First-principles data

Mo6AgS8 (R-3) by PET-MAD-S 1.6 (machine-learned potential) -> volume of the unit cell (hexagonal axes, 45 atoms) 839.5 Å³, volume per atom 18.66 Å³
Ba₅InTe₆ (#12) by r²SCAN+rVV10 -> conventional cell volume 991.2 Å³, number of formula units Z 2
Be₂Zn₃SSe₄ (#160) by HSE06 -> unit cell volume (hexagonal axes) 601.7 Å³, number of formula units Z 3, volume per atom 20.06 Å³
Ti4S3Se5 (P3m1) by rev-vdW-DF2 -> unit cell volume (12 atoms) 245.8 Å³